[rVV10] trigonal Nb3S5Se [P3m1]: volume of the conventional unit cell (9 atoms) = 184.1 Å³, volume per atom = 20.46 Å³
[r2SCAN+rVV10] BiInSe3 [R3m]: volume of the conventional unit cell (hexagonal axes) = 408.8 Å³, number of atoms in the cell = 15
[HSEsol] tetragonal Ag16In7SbB8S32 [I-4]: volume of the conventional unit cell (Z = 2) = 2528 Å³, volume per atom = 19.75 Å³
[vdW-DF2] trigonal Hf3Pt2SSe9 [P3m1]: volume of the conventional unit cell (15 atoms) = 399.2 Å³, volume per atom = 26.62 Å³
[DFT (LDA)] tetragonal NiC3P4 [I-42m]: volume of the conventional unit cell = 178.0 Å³, number of atoms in the cell = 16, volume per atom = 11.13 Å³
[hybrid DFT (HSE06)] ZnBiP [P3m1]: volume of the conventional unit cell = 64.20 Å³, number of formula units Z = 1
[HSEsol] rhombohedral CuFeO3 [R-3]: volume of the conventional unit cell (hexagonal axes, 30 atoms) = 282.6 Å³
[DFT-PBEsol] trigonal Cu2Al3 [P-3m1]: volume of the conventional unit cell = 72.43 Å³, number of atoms in the cell = 5
[DFT (r2SCAN)] tetragonal MgCu2Zn [P4/mmm]: volume of the conventional unit cell = 54.43 Å³, number of formula units Z = 1
[DFT-PBEsol] trigonal HgMg2S2Te [P3m1]: volume of the conventional unit cell (Z = 2) = 317.8 Å³
[r2SCAN+SOC] tetragonal Ag8Al [I4/mmm]: volume of the conventional unit cell (18 atoms) = 305.8 Å³, volume per atom = 16.99 Å³
[r2SCAN+rVV10] cubic Li5Pd8Bi3 [Pm-3m]: volume of the conventional unit cell = 252.5 Å³, number of atoms in the cell = 16